DFT results

When Ag2HgTiF6 (P-31m) is calculated with r2SCAN+U, the conventional cell volume (10 atoms) is 141.9 Å³.

We ran GGA-PBE on L12 FeNi3 and found that its cell volume is 44.52 Å³, its number of formula units Z is 1 and its volume per atom is 11.13 Å³.

We ran HSE06 on Bi2ThO4F2 (Cmcm) and found that its conventional cell volume (Z = 4) is 544.7 Å³.

We ran r2SCAN+rVV10 on titanium nickel arsenide (TiNiAs) (Pnma) and found that its unit cell volume is 161.6 Å³, its number of formula units Z is 4 and its volume per atom is 13.47 Å³.